Q: What does HSE06 give for Si on In's site next to W on In's site in bixbyite In2O3 (Ia-3)?
A: The net spin moment (charge +4) is 0 μB.

Task: estimate the HSE06 result for Sn on Si's site next to interstitial F in alpha-quartz SiO2 (P3221) (remark: Sn_Si–F_i can rearrange into a lower defect).
Answer: net spin moment (charge 0) 1 μB